YAuIn (P6_3/mmc, no. 194) by r2SCAN meta-GGA => ε″ (interband, 0.5 eV) 39, ε″ (interband, 0.75 eV) 18, ε″ (interband, 1 eV) 18, ε″ (interband, 1.25 eV) 24, ε″ (interband, 1.5 eV) 22, ε″ (interband, 2 eV) 20
PbB4O7 (Pmn2_1, no. 31), point defect C_{O}, 4b site (0.22, 0.87, 0.32), under growth conditions most favorable to the defect by r²SCAN with HSE06 band edges (remark: further charges may be stable) => formation energy E_f of the defect with charge +1 for a Fermi level at the top of the valence band 3.22 eV, formation energy E_f of the defect with charge 0 for a Fermi level at the top of the valence band 4.19 eV, formation energy E_f of the defect with charge -1 for a Fermi level at the top of the valence band 6.14 eV
Ba2SrRuO6 (R-3) by TM => computed band gap 0.00 eV
Ba2MgF6 (I4/mmm, no. 139) by HSE06 hybrid DFT => computed band gap 9.00 eV
HP2-SiS2 (P2_1/c, no. 14) by evGW@r²SCAN => computed band gap 4.52 eV
NiInGaO4 (Imma, no. 74) by r²SCAN+U shifted to the HSE06 gap => n(0) 1.97, high-frequency dielectric constant ε_∞ 3.87, n(589 nm) 2.01, birefringence Δn at long wavelengths 0.028, double refraction for 589 nm light 0.029, Abbe's number 29
YPt4Zn2Al (R-3m, no. 166) by r2SCAN meta-GGA => Re(ε) at 633 nm -9.8, imaginary part of the dielectric function at 633 nm 16
Ni4Cu3Ge (Pmma, no. 51) by r2SCAN meta-GGA => reflectance at 450 nm 52 %, reflectance at 550 nm 58 %, reflectance at 633 nm 63 %, reflectance at 650 nm 64 %
CuHgPuO5 (C2/c) by r²SCAN+U => formation energy per atom -1.62 eV per atom
Y2InGa9 (P4/mmm, no. 123) by r2SCAN meta-GGA => ε″ (interband, 3 eV) 11, ε″ (interband, 5 eV) 4.2
HfZr2S3Te3 (Cm) by rVV10 => V/N 27.4 Å³ per atom
K4NaCl5 (R-3m, no. 166) by r²SCAN+rVV10 => shortest Na–Cl bond length 2.89 Å, shortest K–Cl bond length 3.10 Å
orthorhombic Sr2Ta2O7 (010) covered by orthorhombic BaMgF4 (010) by r²SCAN+rVV10 => work of separation W_sep 1.13 J m⁻², smallest cross-interface atomic separation 2.45 Å, interfacial dipole 0.02 eV
alpha-Dy2S3 by r2SCAN meta-GGA => mean Dy on-site force constant 134 N/m, mean S on-site force constant 117 N/m
SrCaAgF5 (Cmcm, no. 63) by r2SCAN meta-GGA => V/N 14.6 Å³ per atom
YTeI (P4/nmm, no. 129) by r2SCAN meta-GGA => formation energy per atom -1.40 eV per atom